{"formula": "Au-Ag-In-Ga compound Au₈Ag₂InGa", "sg": "P2/m, monoclinic", "xc": "GGA-PBEsol", "unit-cell volume [Å³]": 205.5, "number of formula units Z": 1}
{"formula": "Ti-Mn-Be-Ga compound TiMn₄BeGa₂", "sg": "R-3m, rhombohedral", "xc": "r²SCAN", "unit-cell volume (hexagonal axes) [Å³]": 323.0, "number of formula units Z": 3}